Computed values

DFT (r2SCAN) gives β-HfB2O5 a stabilisation energy of the self-trapped hole relative to the delocalised hole of 0.73 eV and a single-particle level of the hole polaron measured from the VBM of 1.92 eV.